Computed values

- C7H5ClN4 in P-1: HSE06 theoretical smallest valence-to-conduction band separation at the same k-point 4.12 eV, theoretical band gap with SOC 3.95 eV
- Zr3S5Te in P3m1, +3% uniaxial strain along [11-20]: rVV10 lowest optical phonon frequency at Γ (imaginary shown as negative) 21.10 1/cm